Formula & Space group & Theory & Result \\
\hline
ZrSiTe & P4/nmm & r²SCAN+D4 & volume of the conventional unit cell 135.6 Å³; number of formula units Z 2; volume per atom 22.60 Å³ \\
strontium scandium silicide SrSc4Si4 & Pmmn & r2SCAN meta-GGA & unit cell volume 388.1 Å³; number of formula units Z 2 \\